DFT results

crystal  space group  functional  result
Pt2Si3  R-3m  DFT-r2SCAN  unit cell volume (hexagonal axes) 490.5 Å³; number of atoms in the cell 30; volume per atom 16.35 Å³
HgVAsO<sub>6</sub>  P3  r2SCAN+rVV10  volume of the conventional unit cell (Z = 1) 102.8 Å³
ZnAlON  Pca2<sub>1</sub>  DFT-r2SCAN  unit cell volume (16 atoms) 192.2 Å³
SO<sub>2</sub>  Aea2  DFT (LDA)  volume of the unit cell 166.5 Å³; number of formula units Z 4
KRbLiHgF<sub>6</sub>  P4<sub>2</sub>/mmc  DFT-r2SCAN  cell volume V 295.0 Å³; number of atoms in the cell 20
VPd5Au2  Pbam  DFT-r2SCAN  cell volume V (Z = 2) 246.9 Å³
CsAuTe  Cmcm  PBEsol+D3(BJ)  unit cell volume 443.5 Å³; number of formula units Z 4; volume per atom 36.96 Å³
Sc3Zn3Al  Imm2  DFT-r2SCAN  volume of the conventional unit cell (Z = 2) 259.7 Å³; volume per atom 18.55 Å³
LaAu  Pnma  MACE-MPA-0 (a learned potential that was trained on PBE), at its own relaxed structure and not DFT's  unit cell volume 223.0 Å³; number of atoms in the cell 8; volume per atom 27.88 Å³
Hf<sub>6</sub>PdGe<sub>2</sub>  P-62m  DFT-r2SCAN  cell volume V (9 atoms) 176.1 Å³; volume per atom 19.57 Å³
Sc<sub>2</sub>GeTe<sub>4</sub>  R3m  DFT (LDA)  unit cell volume (hexagonal axes) 571.6 Å³; number of formula units Z 3
Cd<sub>2</sub>HgS<sub>2</sub>Te  P3m1  DFT (LDA)  volume of the unit cell (6 atoms) 161.2 Å³
MgCrSi<sub>2</sub>O<sub>6</sub>  P2<sub>1</sub>/c  r2SCAN+U  unit cell volume (Z = 4) 440.0 Å³
Y5Au4Al  P4/mmm  DFT-r2SCAN  unit cell volume 231.6 Å³; number of formula units Z 1
ordered Si<sub>0.5</sub>Ge<sub>0.5</sub>  R-3m  DFT-PBEsol  unit cell volume (hexagonal axes) 257.4 Å³; number of atoms in the cell 12
PbBi<sub>2</sub>O<sub>6</sub>  P-31m  DFT-PBEsol  cell volume (Z = 1) 143.4 Å³
CuSn<sub>2</sub>As<sub>3</sub>  Cc  r2SCAN+rVV10  volume of the unit cell (24 atoms) 605.5 Å³
KSi<sub>2</sub>O<sub>3</sub>N  P2<sub>1</sub>  DFT-r2SCAN  unit-cell volume (14 atoms) 205.7 Å³; volume per atom 14.69 Å³
Cu<sub>3</sub>Cr<sub>3</sub>Te<sub>8</sub>  R-3m  DFT-r2SCAN  volume of the unit cell (hexagonal axes) 1044 Å³; number of formula units Z 3
hcp Pd  P63/mmc  DFT-r2SCAN  unit cell volume (2 atoms) 30.11 Å³
ordered Mg<sub>0.75</sub>Zn<sub>0.25</sub>O  R3m  AM05  volume of the unit cell (hexagonal axes) 465.0 Å³; number of atoms in the cell 48; volume per atom 9.687 Å³
Sc2Zr2GeS8  C2/m  DFT-r2SCAN  volume of the conventional unit cell 598.5 Å³; number of formula units Z 2
ScGaAl<sub>2</sub>O<sub>6</sub>  Cm  rSCAN  volume of the conventional unit cell (Z = 2) 212.9 Å³
BaFeGeO<sub>6</sub>  P312  DFT-PBEsol  unit cell volume 121.9 Å³; number of atoms in the cell 9; volume per atom 13.54 Å³